First-principles data

NbZr [P4/mmm] by DFT (r2SCAN) → unit-cell volume (Z = 5) 206.5 Å³
wurtzite BP [P63mc] by MACE-MPA-0 (machine-learned potential) → unit-cell volume 47.14 Å³, number of formula units Z 2, volume per atom 11.79 Å³